Computed values

According to WC, VO₂(R) (spins 90° spiral) has a ΔE vs. the state converged from a ferromagnetic initial guess of 49.13 meV per V atom.